First-principles data

| Compound | Symmetry | Method | Remark | Result |
|---|---|---|---|---|
| Mo2TiTe6 | R-3, #148 | r2SCAN+rVV10 | - | unit cell volume (hexagonal axes, 27 atoms) 709.3 Å³; volume per atom 26.27 Å³ |
| GaRuNbO6 | Pnc2, #30 | r2SCAN | - | unit-cell volume 383.4 Å³; number of formula units Z 4 |
| lanthanum lutetium oxide (LaLuO3) | P3m1, #156 | PBE | - | unit cell volume 73.57 Å³; number of atoms in the cell 5 |
| MnCr6Ga6 | Immm, #71 | r2SCAN | - | volume of the conventional unit cell (Z = 2) 362.7 Å³; volume per atom 13.95 Å³ |
| RbAuSe2 | P2/m, #10 | r2SCAN+rVV10 | - | conventional cell volume 121.8 Å³; number of formula units Z 1; volume per atom 30.44 Å³ |
| Na2NiN | P-3m1, #164 | r2SCAN | - | unit-cell volume 61.48 Å³; number of formula units Z 1 |
| Cu2HgPbS4 | I-42m, #121 | PBEsol | - | volume of the unit cell 348.2 Å³; number of atoms in the cell 16 |
| ScAl2Te4 | P63mc, #186 | rev-vdW-DF2 | - | unit cell volume (14 atoms) 430.6 Å³ |
| Cd3HgSSe3 | Amm2, #38 | SCAN+rVV10 | - | unit cell volume (16 atoms) 441.2 Å³ |
| SnPtS4 | P2/m, #10 | PET-OMat-S+D3(BJ) (machine-learned potential) | - | cell volume (6 atoms) 119.1 Å³; volume per atom 19.85 Å³ |
| TaTi3Si2Ge2 | Pm | PBEsol | - | unit cell volume 121.4 Å³; number of formula units Z 1 |
| CuAl3Sb2Te2 | P-4m2, #115 | PET-OMAD-S (machine-learned potential) | - | conventional cell volume 224.2 Å³; number of atoms in the cell 8; volume per atom 28.02 Å³ |
| cotunnite-type CaH2 | Pnma | r2SCANh | - | conventional cell volume 141.5 Å³; number of atoms in the cell 12 |
| Ba3Sc2Cu2O5S2 | I4/mmm | SevenNet-0 (machine-learned potential) | - | unit cell volume 479.4 Å³; number of atoms in the cell 28; volume per atom 17.12 Å³ |
| Co2PdPt2 | C2/m, #12 | r2SCAN | - | unit cell volume (Z = 2) 137.9 Å³; volume per atom 13.79 Å³ |
| TiTaNi2Al3Si | Pmm2 | PBEsol | - | unit cell volume 111.6 Å³; number of formula units Z 1 |
| MoW2GeSi5 | Cm, #8 | PBE | - | unit cell volume 250.7 Å³; number of atoms in the cell 18 |
| Ni2CoGa | F-43m, #216 | HSE06 | - | unit-cell volume (16 atoms) 187.2 Å³ |
| beryllium telluride (BeTe) | P63mc, #186 | r2SCAN+rVV10 | - | unit cell volume (8 atoms) 179.1 Å³ |
| As2FeAlO6 | R3m | PET-OMat-S (machine-learned potential) | - | cell volume (hexagonal axes, 30 atoms) 376.4 Å³; volume per atom 12.55 Å³ |
| AgAl | P-3m1 | EAM (force field) | doubtful: it relaxed to a cell whose proportions differ from the given one's by over 8% | volume of the unit cell 67.96 Å³; number of atoms in the cell 4 |
| Ca2BiH2 | I4/mmm | HSE06 | - | unit cell volume 196.8 Å³; number of formula units Z 2 |
| chalcopyrite MgSiN2 | I-42d | PBEsol | - | volume of the unit cell (16 atoms) 169.8 Å³ |
| TeSMoO9 | Amm2, #38 | PBE | - | volume of the conventional unit cell (24 atoms) 453.3 Å³; volume per atom 18.89 Å³ |